Calculated properties

* Ca16CrMo15O48 (P-1): r2SCAN+U volume of the conventional unit cell 953.6 Å³, number of formula units Z 1
* Y2AuZn (Pmma): DFT-PBEsol volume of the conventional unit cell (Z = 2) 176.5 Å³
* Hf4Ni15Ga (P4/mmm): DFT (r2SCAN) volume of the conventional unit cell (Z = 1) 245.4 Å³
* RbGeCl3 (P21/m): r2SCAN+rVV10 volume of the conventional unit cell 295.6 Å³, number of formula units Z 2, volume per atom 29.56 Å³
* InSe (C2/m): r2SCAN+D3(BJ) (remark: doubtful: it relaxed to a cell whose proportions differ from the given one's by over 8%) volume of the conventional unit cell (Z = 4) 214.8 Å³
* YTe2S (Cmcm): r2SCAN+rVV10 volume of the conventional unit cell (Z = 4) 427.8 Å³
* Ba6Ni2S3O5 (C2): PET-OMat-S (machine-learned potential) volume of the conventional unit cell (Z = 2) 771.3 Å³, volume per atom 24.10 Å³
* ZnSc4As4S (R3m): PET-OMat-S (machine-learned potential) volume of the conventional unit cell (hexagonal axes, Z = 3) 813.8 Å³, volume per atom 27.13 Å³
* Fe5CoAl3Si3 (Imm2): DFT (r2SCAN) volume of the conventional unit cell 255.6 Å³, number of formula units Z 2
* CsYS2 (R-3m): BLYP volume of the conventional unit cell (hexagonal axes) 371.9 Å³, number of formula units Z 3
* GaAs (P6_3/mmc): DFT-PBE volume of the conventional unit cell 81.56 Å³, number of atoms in the cell 4
* Te2Nb2O9 (Fdd2): DFT-PBEsol volume of the conventional unit cell (Z = 8) 1450 Å³
* Ag2V3S6Se (P-62m): DFT (r2SCAN) volume of the conventional unit cell 206.9 Å³, number of atoms in the cell 12, volume per atom 17.24 Å³
* monoclinic CrS: HSEsol volume of the conventional unit cell (Z = 4) 133.4 Å³
* NaNCO (R3m): DFT (r2SCAN) volume of the conventional unit cell (hexagonal axes) 167.2 Å³, number of formula units Z 3
* SrCa3Au4 (P3m1): DFT (r2SCAN) volume of the conventional unit cell 244.5 Å³, number of formula units Z 1
* (H3O)UO2(PO4) (P21): r2SCAN+rVV10 volume of the conventional unit cell 299.8 Å³, number of atoms in the cell 24
* Bi2WO6 (Pca2_1): SCAN volume of the conventional unit cell (Z = 4) 494.6 Å³
* SrLaCuTe3 (P2_1/m): r2SCAN+rVV10 volume of the conventional unit cell 393.8 Å³, number of formula units Z 2
* KTa4Si8N16 (P-6m2): DFT (r2SCAN) volume of the conventional unit cell 364.0 Å³, number of formula units Z 1
* MgNb2O6 (P21212): DFT-PBEsol volume of the conventional unit cell 405.1 Å³, number of atoms in the cell 36
* Zn2NBr (P3m1): vdW-DF-cx volume of the conventional unit cell (4 atoms) 70.83 Å³, volume per atom 17.71 Å³
* Fe6BSiGe (P-6): MACE-MPA-0 (machine-learned potential) volume of the conventional unit cell (9 atoms) 97.27 Å³
* BaSrCuGe (R3m): PET-MAD-S 1.6 (machine-learned potential) volume of the conventional unit cell (hexagonal axes) 426.7 Å³, number of atoms in the cell 12
* CoAgSiGe (Pmc21): DFT-PBEsol volume of the conventional unit cell 116.0 Å³, number of formula units Z 2
* cubic Sb2O3: DFT-PBE volume of the conventional unit cell (Z = 16) 1549 Å³, volume per atom 19.36 Å³
* Zr4Al5B3 (P-6m2): HSE12s volume of the conventional unit cell 180.6 Å³, number of atoms in the cell 12
* Co3AsO8 (C2/m): r2SCAN+U volume of the conventional unit cell 247.2 Å³, number of atoms in the cell 24
* Si (Ia-3): TPSS volume of the conventional unit cell 291.4 Å³, number of atoms in the cell 16
* Sc16Ge7SbSe32 (P-43m): HSEsol volume of the conventional unit cell 1410 Å³, number of atoms in the cell 56
* Mg2Si (P4/nmm): DFT-PBEsol volume of the conventional unit cell 118.3 Å³, number of formula units Z 2
* 1T-TaTe2 (P-3m1): DFT (LDA) volume of the conventional unit cell 76.42 Å³, number of formula units Z 1, volume per atom 25.47 Å³